First-principles data

scandia (Sc2O3) in R3m, rhombohedral / SCAN / unit cell volume (hexagonal axes, 15 atoms) 184.2 Å³
Zr6CO2 in P-31m, trigonal / PBEsol / unit cell volume 142.1 Å³ / number of atoms in the cell 9
Ga4AlP2Bi3 in R3m, rhombohedral / SevenNet-0 (machine-learned potential) / unit cell volume (hexagonal axes) 827.7 Å³ / number of formula units Z 3
InGa5P3Sb3 in P3m1, trigonal / r2SCAN / unit cell volume (Z = 1) 304.6 Å³
TiW6Al in P4/mmm / PBEsol / unit cell volume (Z = 1) 124.0 Å³
LaNiSn in P63/mmc / PBEsol / unit cell volume 137.2 Å³ / number of formula units Z 2
Cs2CaZnBr6 in Fm-3m, cubic / PET-MAD-S 1.6 (machine-learned potential) / unit cell volume (Z = 4) 1323 Å³ / volume per atom 33.08 Å³
CoCuAl2 in P4/mmm, tetragonal / PET-OMat-S (machine-learned potential) / unit cell volume 49.76 Å³ / number of atoms in the cell 4 / volume per atom 12.44 Å³
Na2MnO4 in Cmcm / r2SCAN+U / unit cell volume 376.3 Å³ / number of formula units Z 4 / volume per atom 13.44 Å³
copper(II) carbodiimide (CuCN2) in P63/mmc, hexagonal / LDA / unit cell volume 76.06 Å³ / number of atoms in the cell 8 / volume per atom 9.508 Å³
Cr4Ga in I4/m, tetragonal / PBEsol / unit cell volume 116.3 Å³ / number of formula units Z 2
GaInAlN3 in P3m1 / r2SCAN / unit cell volume (Z = 1) 60.58 Å³